Compound & Space group & Case & Method & Remark & Result \\
\hline
ordered Hf$_{0.25}$Ti$_{0.75}$Zn$_{2}$ & No. 156 & - & r2SCAN & - & mean Bader effective charge Q$_{B}$ of Hf 1.19 e; mean Bader effective charge Q$_{B}$ of Ti 1.08 e; mean Bader effective charge Q$_{B}$ of Zn -0.55 e \\
InFeB$_{2}$O$_{6}$ & No. 148 & uniaxial strain ∥ [11$\bar{2}$0]: +2% & MACE-MPA-0 (machine-learned potential) & not the ground state & strain energy per atom 2.986 meV per atom; uniaxial stress (+ tensile, − compressive) 4.757 GPa \\
Sr$_{4}$AuGa$_{3}$ & No. 25 & - & r2SCAN & - & width of the photon-energy range with hyperbolic dispersion 0.00 eV; absorptive part ε$_{2}$ of the interband dielectric function averaged from 800 to 2500 nm 25 \\
Ba2CaSnTe4 & P2/m & - & r2SCAN+rVV10 & without LO-TO splitting & highest phonon wavenumber at q = 0 (without LO–TO splitting) 173 cm^-1 \\